First-principles data

ScAlO3 [Cm, #8] | rigid-ion Morse (force field) | cell volume 223.3 Å³ | number of atoms in the cell 20
Fr2Li3Cl5 [C2/m, #12] | r2SCAN meta-GGA | cell volume V 556.1 Å³ | number of atoms in the cell 20
In2GaAlP4 [P3m1, #156] | GFN1-xTB (tight binding) | volume of the conventional unit cell 191.4 Å³ | number of atoms in the cell 8
Pb2GeTe3 [Immm, #71] | r2SCAN meta-GGA | volume of the unit cell (12 atoms) 385.6 Å³